DFT results

Y2Ir6B (Fm-3m) was studied in r2SCAN meta-GGA, where its density of states at the Fermi level with spin-orbit coupling equals 0.44 per eV per atom and its cohesive energy per atom with spin-orbit coupling (SOC) equals 6.53 eV per atom.
Within DFT (PBEsol), MgLa2ZrO6 (No. 146) is found to have a lowest zone-centre optic mode frequency (negative when imaginary) of 63.07 1/cm, an average high-frequency dielectric constant of 4.812, a n∞ (orientational average) of 2.194 and a double refraction (ne − no) of -0.087.
Within r2SCAN meta-GGA, BaPt4Sn12 (Im-3) is found to have an absorption cross section per unit volume of a small sphere in water from 400 to 700 nm of 14 μm²/μm³ and an absorption cross section per unit volume of a small sphere in water from 700 to 1350 nm of 5.6 μm²/μm³.
Within HSE06 hybrid DFT, a F dopant on an O site (F_O) in AgZnPO4 (No. 4) (site at 0.33 0.47 0.16, multiplicity 2, Wyckoff letter a) is found to have a trap level Et − Ev (1-/1+) of 3.36 eV and a trap depth Ec − Et (1-/1+) of 0.53 eV.